- CoNi2N [Cmmm]: r2SCAN unit cell volume (16 atoms) 159.4 Å³, volume per atom 9.960 Å³
- double perovskite Cs2AgInF6 [Fm-3m]: MACE-MPA-0 (machine-learned potential) unit-cell volume (40 atoms) 793.9 Å³
- cubic Laves phase LaAl2: optB88-vdW cell volume V 539.3 Å³, number of formula units Z 8
- filled skutterudite LaFe4P12: r2SCAN cell volume V (34 atoms) 475.3 Å³
- BaSrPb6 [Fm-3m]: PBE unit cell volume 1057 Å³, number of formula units Z 4, volume per atom 33.04 Å³
- LiSr2RhH6 [P4/mmm]: PBEsol unit cell volume 106.6 Å³, number of formula units Z 1, volume per atom 10.66 Å³
- SrMnGa [P4/nmm]: PBEsol volume of the conventional unit cell (Z = 2) 140.6 Å³
- antifluorite K2O [Fm-3m]: r²SCAN+D3(BJ)-ATM unit cell volume (Z = 4) 252.9 Å³
- FeGa2Te4 [P-42m]: SCAN+rVV10 (remark: not the ground state) conventional cell volume 209.2 Å³, number of formula units Z 1
- SnAs3 [Pmm2]: PBEsol cell volume 88.30 Å³, number of atoms in the cell 4
- Li3BO3 [Cc]: r2SCAN volume of the conventional unit cell (Z = 4) 248.9 Å³
- Sc2AlP3 [P-6m2]: MACE-MPA-0 (machine-learned potential) unit cell volume (Z = 1) 108.9 Å³